Computed values

tetragonal Ag2MnAsSe4 (space group I-4)
functional: r2SCAN+rVV10
magnetic moment: 0.50 μB per atom